DFT results

## Cu2CdSnS4 (103) [I-42m]/Ca3V2O8 (201) [C2/m] heterointerface
r2SCAN+rVV10 with HSE06 band edges results
ΔE_v (Cu2CdSnS4 relative to Ca3V2O8): 3.03 eV
ΔE_c (Cu2CdSnS4 relative to Ca3V2O8): -0.905 eV